DFT results

Compound; Space group; Theory; Result
orthorhombic BaTiO₃; No. 38; WC; unit-cell volume (Z = 2) 127.8 Å³
tetragonal Sr₂ZnN₂; No. 139; r2SCAN+rVV10; "unit-cell volume (10 atoms) 187.3 Å³; volume per atom 18.73 Å³"
tetragonal Fe₆PtAg; No. 123; DFT-PBEsol; "unit-cell volume 100.5 Å³; number of formula units Z 1"
tetragonal Ti₃Mn₂Rh; No. 123; DFT-r2SCAN; "unit-cell volume 81.96 Å³; number of formula units Z 1"
A15 V₃Ge; No. 223; revTPSS; "unit-cell volume 105.2 Å³; number of atoms in the cell 8; volume per atom 13.15 Å³"
In2Ga3N5; C2; DFT-r2SCAN; "unit-cell volume (20 atoms) 258.2 Å³; volume per atom 12.91 Å³"
Nb5MoPt4; P4/mmm; DFT-PBEsol; "unit-cell volume 163.8 Å³; number of formula units Z 1"
monoclinic Sr₂Ni₂Ir; No. 15; DFT-r2SCAN; "unit-cell volume (20 atoms) 438.6 Å³; volume per atom 21.93 Å³"